When Al_{Se} (site 2 of 2) in γ-InSe [R3m] (1 in 14) is calculated with HSE06+D3(BJ) (remark: doubtful: it includes the strain energy of another functional's geometry), the substitutional energy is 3.87 eV. When LaHfAuAs3 [P21/m] is calculated with r2SCAN meta-GGA, the nearest-neighbour bond length d(Au–As) is 2.57 angstrom, the nearest-neighbour bond length d(Hf–As) is 2.71 angstrom and the nearest-neighbour bond length d(La–As) is 2.99 angstrom. When C14H14N12O6Zn [P-1] is calculated with r²SCAN+rVV10 shifted to the HSE06 gap, the direct absorption onset at α = 1 μm⁻¹ is 4.18 eV, the calculated onset energy in excess of the band gap Eg is 0.04 eV, the direct absorption onset at α = 10 μm⁻¹ is 4.50 eV, the α_dir(589 nm) is 0.00 per μm and the η_max of an ideal 0.5 μm thick solar cell (direct transitions only) is 0.0 %. When CaHgBr2 [R-3m] is calculated with r²SCAN+rVV10, the Vzz(Ca) is 0.46 ×10²¹ V/m², the (Vxx − Vyy)/Vzz at the Ca site is 0.00, the magnitude of e²qQ/h at the Ca site is 0.458 MHz, the highest Ca NQR frequency is 0.098 MHz, the Vzz(Br) is -0.92 ×10²¹ V/m² and the (Vxx − Vyy)/Vzz at the Br site is 0.00. When CsHgSnS3 [C2/m] is calculated with r²SCAN+rVV10, the calculated band-gap energy is 1.70 eV. When IrSe2F [R3m] is calculated with r²SCAN+rVV10 (remark: without LO-TO splitting), the highest phonon wavenumber at q = 0 (without LO–TO splitting) is 556 cm-1. When RuV2Te6 [C2/c] is calculated with r²SCAN+rVV10, the enthalpy of formation is -0.30 eV/atom. When Tl2HgSnSe4 [I-42m] is calculated with r²SCAN+rVV10, the electron effective mass for density of states calculations is 0.64 m₀, the conduction band effective density of states Nc at 300 K is 1.3e+19 per cm³, the energy of the next conduction band above the lowest one is 1.37 eV, the effective mass (holes) is 0.51 m₀, the mdh* is 0.58 m₀ and the effective DOS Nv (T = 300 K) is 1.1e+19 per cm³. When Ga_{i}-Ca_{Ga} in α-GaN is calculated with HSE06 hybrid DFT, the (2+/0) defect level above the top of the valence band is 3.04 eV and the (2+/0) defect level below the bottom of the conduction band is 0.16 eV. We ran r2SCAN meta-GGA on Ba2CaGa2 [R-3m] and found that its reflectance (λ = 450 nm) is 51 %, its reflectance (λ = 550 nm) is 51 %, its reflectance (λ = 633 nm) is 44 % and its reflectance (λ = 650 nm) is 45 %. We ran r2SCAN meta-GGA on ZnGa2SiAs4 [I-42m] (at 300 K) and found that its phonon thermal conductivity along the a axis is 25 W/m·K, its b-direction phonon thermal conductivity kph is 25 W/m·K and its c-axis lattice thermal conductivity is 24 W/m·K. When CaLaAg2As2 [P-3m1] (on the lattice of CaLaPd2As2) is calculated with WC, the calculated band-gap energy is 0.00 eV. When wurtzite AlN (+4.5% shear strain between [1-100] and [11-20]) is calculated with HSE06 hybrid DFT, the calculated band-gap energy is 5.60 eV. As measured, unstrained AlN (2H wurtzite, P63mc) has a band gap of 6.3 eV (direct). When Y3Mg3PdCu2 [P-62m] is calculated with r2SCAN meta-GGA, the EPC constant λ is 0.55, the percentage of the electron-phonon coupling constant λ from the three lowest branches is 29 %, the SC transition temperature (Tc) is 1.3 K, the anisotropic superconducting transition temperature is 1.3 K, the McMillan superconducting critical temperature is 1.4 K and the Tc (Allen-Dynes) is 1.5 K. We ran HSE06 + spin-orbit coupling on electrons in ZnIn2TeSe3 [P1] and found that its absolute Seebeck coefficient S(T = 300 K) at doping level N = 1e+18 cm⁻³ is -253 uV/K, its absolute Seebeck coefficient S(T = 300 K) at doping level N = 1e+19 cm⁻³ is -93 uV/K and its absolute Seebeck coefficient S(T = 300 K) at doping level N = 1e+20 cm⁻³ is -27 uV/K. When Cd2ZnSe3 [P3m1] is calculated with HSE06 hybrid DFT, the volume is 27.0 Å³ per atom. When Cs2Ca2BiAs [P4mm] is calculated with r²SCAN shifted to the HSE06 gap + spin-orbit coupling, the calculated onset energy in excess of the band gap Eg is 0.24 eV, the direct absorption onset at α = 10 μm⁻¹ is 2.30 eV, the α_dir(589 nm) is 5.7 per μm and the η_max of an ideal 0.5 μm thick solar cell (direct transitions only) is 25.5 %. We ran r2SCAN meta-GGA on ScInTeO6 [P312] and found that its electron effective mass is 0.45 m₀. When ZnIn2SeS3 [P1] is calculated with r²SCAN and r²SCAN+rVV10 (remark: signs depend on the cell's orientation), the electro-optic tensor element r63 is -3.62 pm/V, the electro-optic tensor element r52 is -3.11 pm/V, the electro-optic tensor element r41 is -3.09 pm/V, the electro-optic tensor element r43 is -0.46 pm/V, the electro-optic tensor element r22 is -0.38 pm/V and the electro-optic tensor element r62 is -0.36 pm/V. We ran r2SCAN meta-GGA on LaRu2B2 [Fddd] and found that its unscreened intraband plasma energy is 2.78 eV, its minimum Drude plasma frequency over polarization directions is 2.13 eV, its first (lowest) plasmon energy is 12.16 eV, its αs (opaque sample) is 49 %, its T_vis of a 10 nm film is 22 % and its width of the hyperbolic region is 0.00 eV. When La2NiAgZn [P21/m] is calculated with r2SCAN meta-GGA, the interband imaginary permittivity ε″ at 3 eV is 11 and the interband imaginary permittivity ε″ at 5 eV is 5.3. When ScCo2Ga3 [Cmcm] is calculated with r²SCAN+rVV10, the shear modulus of elasticity is 56 GPa and the Young's modulus of elasticity is 144 GPa. We ran r2SCAN meta-GGA on YNb2Ru5B2 [Cmmm] and found that its elastic stiffness C44 is 115 GPa, its elastic stiffness C55 is 117 GPa and its elastic stiffness C66 is 107 GPa. When KCeTe2 [R-3m] is calculated with r²SCAN+rVV10, the Vzz(K) is -0.65 ×10²¹ V/m², the (Vxx − Vyy)/Vzz at the K site is 0.00, the magnitude of e²qQ/h at the K site is 0.951 MHz, the highest K NQR frequency is 0.476 MHz, the Vzz(Te) is 0.23 ×10²¹ V/m² and the (Vxx − Vyy)/Vzz at the Te site is 0.11. When beta-Mg2P2O7 [C2/m] is calculated with HSE06 hybrid DFT, the ε_inf is 2.59, the min ω_opt(Γ) is 75 cm-1 and the frequency of the highest optical mode at the Γ point (LO–TO splitting included) is 1259 cm-1. When the (11-20) AgCu3Al3 surface [R3m] (5.5 Å film) is calculated with r2SCAN meta-GGA (remark: doubtful: the cells may differ in a second way, such as a distortion that only some of them made, so their differences needn't come from the stated change), the DOS within ~0.2 eV of EF is 0.339 states/eV per atom. When MnHgS2 [Pmc2_1] is calculated with r2SCAN meta-GGA (remark: not the ground state), the enthalpy of formation is -0.66 eV/atom. We ran r2SCAN meta-GGA on SnCd3Se4 [I4/mmm] and found that its DOS within ~0.2 eV of EF is 0.130 states/eV per atom. We ran r²SCAN+rVV10 on Rb3La2PuS6 [C2/m] and found that its me* at 3° from the (100) plane normal is 20 m₀ and its electron effective mass along [010] is 38 m₀. We ran r²SCAN+rVV10 with HSE06 band edges on the LaPd3(110)/BiInO3(010) contact (remark: this method failed a lab check: a barrier's change between two metals on one substrate) and found that its n-type SBH is 1.50 eV and its p-type SBH is 2.34 eV. We ran r²SCAN+U on Cs2NpO4 [I4/mmm] and found that its bulk modulus is 45 GPa. When BaAgP3O9 [P2_12_12_1] is calculated with r2SCAN meta-GGA, the energy above the convex hull is 0.0 meV per atom, the cohesive energy is 5.27 eV/atom and the density is 3.95 g/cm³.